La15Ni8O32 [Cm], Fe_i by DFT-r2SCAN -> V(host + one Fe atom) − V(host) 20.8 Å3, net cell magnetic moment change ΔM for one added Fe atom -2 μ_B